Calculations on LaP6N12H4 (Aem2, #39) with r2SCAN yield an electron density-of-states effective mass of 2.2 m_0, an effective density of states for electrons at room temperature of 8.2e+19 per cm³, a spacing of the two lowest conduction bands in the spin channel of the CBM of 0.00 eV, a ΔE from CBM to opposite-spin CBM of 0.21 eV, an effective mass of a hole (m*_h) of 2.8 m_0 and a hole density-of-states effective mass of 2.0 m_0. Calculations on the rubidium niobium bromide RbNbBr6 (F-43m, #216) with r²SCAN+rVV10 yield an electron density-of-states effective mass of 5.5 m_0, an effective density of states for electrons at room temperature of 3.3e+20 per cm³, an energy separation between the two lowest conduction bands of 0.00 eV, an effective mass of a hole (m*_h) of 1.6 m_0, a hole density-of-states effective mass of 6.7 m_0 and a valence band effective density of states N_v at room temperature of 4.3e+20 per cm³.